Simulation summary

According to r2SCAN+U, FeSO4·2H2O (Pccn) has a density of 2.80 g/cm³.

At the r2SCAN meta-GGA level, Ti3NiGa2N (Fd-3m) shows a magnetic moment of 0.00 μB/atom.

According to MACE-MPA-0 (machine-learned potential), Co3Si (Pm-3m) has a bulk modulus of 235 GPa.

According to r2SCAN meta-GGA, ordered K0.5Na0.5NbS3 (No. 8) has a volume of 23.3 Å³/atom.

According to r2SCAN+rVV10, hexagonal niobium nitride (10-10)/potassium niobate (100) (remark: this method failed a lab check: work of separation) has a work of separation of 0.761 J/m².

At the r2SCAN+U level, FeBa2F6 (No. 64) shows an energy above hull of 49 meV/atom and a density of 4.55 g/cm³.

According to r2SCAN+rVV10, CrPdTe4 (No. 10) has a theoretical band gap with spin-orbit coupling of 0.00 eV.

At the r2SCAN meta-GGA level, KRhS2O8 (No. 12) shows an energy above hull of 0.0 meV/atom, a cohesive energy of 4.40 eV/atom and a density of 3.43 g/cm³.